First-principles data

When tantalum nitride [#109] is calculated with DFT-r2SCAN, the cell volume V is 86.19 Å³ and the number of atoms in the cell is 8.